Calculated properties

Crystal & Symmetry & Functional & Average energy of a set of vacancies [eV] \\
\hline
yttrium nickel silicide (Y2NiSi3) & P6/mmm & r2SCAN & 2.23 \\
yttrium silver antimonide (YAgSb2) & P4/nmm & r2SCAN & 0.88 \\